At the r2SCAN meta-GGA level, Co substituting for Mg in MgVO3 (Cmcm) (1 in 6) shows a cell spin magnetic moment of 9 Bohr magnetons and a maximum local spin moment of 2.541 Bohr magnetons.
According to r²SCAN+D3(BJ), the neutral Ga vacancy (VGa) (site 4 of 4) in Ga₄Al₃N₇ (Cm) (supercell size: 28 atoms) has a cell spin magnetic moment of 3 Bohr magnetons and a maximum local spin moment of 0.582 Bohr magnetons.
According to r²SCAN+D3(BJ), As substituting for S (next to 1 Mg and 3 Zn) in MgZn2S2Se (Cm) (1 in 12) has a cell spin magnetic moment of 1 Bohr magnetons and a maximum local spin moment of 0.325 Bohr magnetons.
At the r²SCAN+rVV10 level, a P dopant on a S site (PS) (site 5 of 6) in HfZrPtS₆ (P3m1) (1 in every 24 substituted) shows a cell spin magnetic moment of 1 Bohr magnetons and a maximum local spin moment of 0.272 Bohr magnetons.
At the TM level, a Ge dopant on a B site (GeB) in RbZn₂BO₃Cl₂ (R32) (1 in every 4 substituted) shows a cell spin magnetic moment of 1 Bohr magnetons and a maximum local spin moment of 0.281 Bohr magnetons.
At the r2SCAN meta-GGA level, Mn substituting for Cu in triclinic CuWO4 (P-1) (1 in 4) (remark: not the ground state; doubtful: the moment doesn't fit the electron count, so bands are partly filled on this k-mesh) shows a cell spin magnetic moment of 6.645 Bohr magnetons and a maximum local spin moment of 3.700 Bohr magnetons.
At the r²SCAN+rVV10 level, a Ni dopant on a B site (NiB) in wurtzite boron nitride (1 in every 36 substituted) shows a cell spin magnetic moment of 3 Bohr magnetons and a maximum local spin moment of 1.595 Bohr magnetons.
According to SOGGA, an Ag dopant on a Zn site (AgZn) in Sc₄Co₃Zn (P4/mmm) (1 in every 4 substituted) (remark: doubtful) has a cell spin magnetic moment of 2.844 Bohr magnetons.
According to DFT (PBEsol), a Hg dopant on a Li site (HgLi) in Li₂Cu₂TeO₆ (C2/m) (1 in every 8 substituted) (remark: doubtful: two programs disagree under PBEsol) has a cell spin magnetic moment of 0.030 Bohr magnetons.
At the HSE06 hybrid DFT level, Cd substituting for Ag in SrCaAgBi (F-43m) (1 in 8) (remark: doubtful) shows a cell spin magnetic moment of 1 Bohr magnetons.
According to r2SCAN meta-GGA, a Rh dopant on a Ta site (RhTa) in tantala (Ta₂O₅) (Cmmm) (1 in every 12 substituted) has a cell spin magnetic moment of 2 Bohr magnetons and a maximum local spin moment of 0.716 Bohr magnetons.
At the r2SCAN meta-GGA level, S substituting for Cl in K2MgCl2I2 (I4/mmm) (1 in 10) shows a cell spin magnetic moment of 1 Bohr magnetons and a maximum local spin moment of 0.567 Bohr magnetons.
According to r2SCAN meta-GGA, neutral interstitial H (Hᵢ) in RbScCr₂O₈ (C2/m) (supercell size: 48 atoms) has a cell spin magnetic moment of 1 Bohr magnetons and a maximum local spin moment of 0.778 Bohr magnetons.
At the r²SCAN+rVV10 level, Si substituting for Sb in Cs4Au2AsSb (Amm2) (1 in 4) shows a cell spin magnetic moment of 1 Bohr magnetons and a maximum local spin moment of 0.222 Bohr magnetons.
According to r²SCAN+D4, neutral Se on the Au site (SeAu) in Cs₅AuO₂Se (P4/mmm) (supercell size: 36 atoms) has a cell spin magnetic moment of 1 Bohr magnetons and a maximum local spin moment of 0.259 Bohr magnetons.
According to WC, the neutral C vacancy (VC) in YC₃O₆H₃ (R3m) (supercell size: 26 atoms) has a cell spin magnetic moment of 2 Bohr magnetons and a maximum local spin moment of 0.771 Bohr magnetons.
At the mBJ level, the neutral Cl vacancy (VCl) (next to 5 Li) in Li₅CrCl₈ (Cmmm) (supercell size: 28 atoms) shows a cell spin magnetic moment of 5 Bohr magnetons and a maximum local spin moment of 2.333 Bohr magnetons.
At the r2SCAN meta-GGA level, the neutral I vacancy (VI) (site 1 of 4) in TlAlI₄ (P2₁/c) (supercell size: 24 atoms) shows a cell spin magnetic moment of 1 Bohr magnetons and a maximum local spin moment of 0.307 Bohr magnetons.
According to optPBE-vdW, the neutral Ba vacancy (Vac_Ba) (10-fold site) in Ba₃VO₅ (I4/mcm) (supercell size: 36 atoms) has a cell spin magnetic moment of 1.995 Bohr magnetons and a maximum local spin moment of 0.801 Bohr magnetons.
At the r2SCAN meta-GGA level, a P dopant on a S site (P_S) (4-fold site) in MgV₄S₈ (F4̄3m) (1 in every 32 substituted) shows a cell spin magnetic moment of 23 Bohr magnetons and a maximum local spin moment of 1.514 Bohr magnetons.
According to r2SCAN meta-GGA, the neutral Sr vacancy (VSr) in strontium disulfide (SrS₂) (C2/c) (supercell size: 24 atoms) (remark: doubtful: the moment doesn't fit the electron count, so bands are partly filled on this k-mesh) has a cell spin magnetic moment of 1.697 Bohr magnetons and a maximum local spin moment of 0.116 Bohr magnetons.
According to r2SCAN meta-GGA, a Li dopant on a vanadium site (Li_V) (site 1 of 3) in pentavanadium octasulfide (V₅S₈) (C2/m) (1 in every 10 substituted) has a cell spin magnetic moment of 14 Bohr magnetons and a maximum local spin moment of 1.948 Bohr magnetons.
At the r2SCAN meta-GGA level, neutral Mn on the Zr site (Mn_Zr) in MnV₂ZrO₆ (R3) (supercell size: 40 atoms) shows a cell spin magnetic moment of 1 Bohr magnetons and a maximum local spin moment of 4.288 Bohr magnetons.
At the PBEsol+D3(BJ) level, an I dopant on a S site (IS) (site 1 of 4) in selenium disulfide (SeS₂) (P1) (I doping level: 6.25%) shows a cell spin magnetic moment of 1 Bohr magnetons and a maximum local spin moment of 0.292 Bohr magnetons.